First-principles data

GaTaO<sub>4</sub> (C2/m) by vdW-DF => reciprocal of the direction-averaged inverse hole effective mass 2.894 m_e
LuBr<sub>2</sub>Cl (C2/m) by r2SCAN+rVV10 shifted to the HSE06 gap => energy at which direct absorption first reaches 1 per micrometre 5.59 eV, calculated absorption onset energy minus bandgap 0.37 eV, energy at which direct absorption first reaches 10 per micrometre 5.84 eV, coefficient of direct absorption for 589 nm light 0.00 per μm, theoretical maximum power conversion efficiency of a 0.5 μm thick solar cell from direct absorption 0.0 %
Ba<sub>2</sub>AgAuIn (Pmmn), superlattice with 2/2 periodicity by PET-MAD-S 1.6 (machine-learned potential) => isotropic shear modulus μ (Hill approximation) 14.37 GPa, Hill-averaged Young's modulus 37.74 GPa, ν<sub>VRH</sub> 0.313, longitudinal sound velocity v<sub>l</sub> (polycrystalline) 2.678 km s⁻¹, isotropic aggregate V<sub>S</sub> 1.398 km s⁻¹, Debye temperature (elastic) 147.7 K
Rh2O3(II)-type Cr<sub>2</sub>O<sub>3</sub> by r2SCAN+U shifted to the HSE06 gap => energy at which direct absorption first reaches 1 per micrometre 4.54 eV, calculated absorption onset energy minus bandgap 0.04 eV, energy at which direct absorption first reaches 10 per micrometre 4.71 eV, coefficient of direct absorption for 589 nm light 0.00 per μm, theoretical maximum power conversion efficiency of a 0.5 μm thick solar cell from direct absorption 0.0 %
La<sub>4</sub>N<sub>2</sub>Se<sub>3</sub> (C2/c), N<sub>i</sub> defect, in the growth regime where the defect forms most readily by r2SCAN+rVV10 with HSE06 band edges (remark: further charges may be stable) => defect formation energy E^f for a mid-gap Fermi level 2.45 eV
Mg<sub>2</sub>HgSe<sub>3</sub> (Cc), Hg<sub>Mg</sub> defect, at (0, 0.08, 0), Wyckoff 4a by HSE06 hybrid DFT => (2+/0) thermodynamic transition level above the valence band edge 0.26 eV, (2+/0) thermodynamic transition level below the conduction band edge 1.94 eV
Sc<sub>2</sub>RhCu (Fm-3m) by r2SCAN meta-GGA => unscreened plasma frequency 5.59 eV, Fermi-surface rms average of v<sub>F</sub> 5.73 ×10⁵ m/s, ρλ 9.27 ×10⁻¹⁶ Ω m²
PdVTe2 (Pmna) by r2SCAN+rVV10 => principal component of the electric field gradient at the palladium site 3.07 ×10²¹ V/m², electric field gradient asymmetry η at the palladium nucleus 0.15, unsigned quadrupole coupling constant (QCC) of Pd 49.1 MHz, highest Pd NQR frequency 14.6 MHz, principal component of the electric field gradient at the vanadium site -1.79 ×10²¹ V/m², electric field gradient asymmetry η at the vanadium nucleus 0.05
Ta<sub>2</sub>WGe<sub>2</sub> (P4/mbm), +3% equibiaxial strain in (001) by r2SCAN meta-GGA => D(E) averaged from about 0.2 eV below to about 0.2 eV above E<sub>F</sub> 0.546 states/eV per atom, E(ε) − E(0) 28.69 meV per atom, average of the two in-plane principal stresses (tension taken as positive) 8.875 GPa
hexagonal La<sub>2</sub>O<sub>3</sub> (P-3m1), N<sub>O</sub>-Y<sub>La</sub> by PBE0 (remark: the host may rearrange around N_O–Y_La(+2)) => metastable (2+/+) thermodynamic transition level above the valence band edge 2.53 eV
In<sub>2</sub>BiTe (P4/mmm) by PET-OMat-S (machine-learned potential) (remark: without LO-TO splitting) => highest optical phonon frequency at Γ 98 cm⁻¹
Co<sub>4</sub>Mn<sub>9</sub>O<sub>26</sub> (P3c1) by r2SCAN+U+rVV10 => barrier height for layer gliding 0.21 meV/Å^2, interlayer sliding barrier (at the harder gap if there are two) 0.21 meV/Å^2
K<sub>2</sub>MnU<sub>3</sub>O<sub>12</sub> (R-3m) by r2SCAN+U shifted to the HSE06 gap => refractive index extrapolated to infinite wavelength 2.10, optical permittivity ε<sub>opt</sub> 4.40, real refractive index (589 nm) 2.21, double refraction at long wavelengths 0.074, birefringence Δn at 589 nm 0.086, Abbe number 12
TaNb<sub>4</sub>Ni<sub>4</sub>P<sub>4</sub> (I4/m) by r2SCAN meta-GGA => ε<sub>2</sub> at 0.5 eV excluding the intraband (Drude) term 58, ε<sub>2</sub> at 0.75 eV excluding the intraband (Drude) term 51, ε<sub>2</sub> at 1 eV excluding the intraband (Drude) term 42, ε<sub>2</sub> at 1.25 eV excluding the intraband (Drude) term 32, ε<sub>2</sub> at 1.5 eV excluding the intraband (Drude) term 30, ε<sub>2</sub> at 2 eV excluding the intraband (Drude) term 23
La<sub>5</sub>Ni<sub>2</sub>In (I4/mcm) by r2SCAN meta-GGA => magnetic moment per atom 0.07 μB/atom
SrScIn (P63/mmc) by r2SCAN meta-GGA => −ε′/ε″ (633 nm) 0.32, opaque-surface solar absorptance α<sub>sol</sub> 44 %, luminous transmittance T<sub>lum</sub> for a 10 nm thin film 38 %, width of the hyperbolic frequency range 0.00 eV, avg. Im ε<sub>inter</sub> for λ from 800 to 2500 nm 34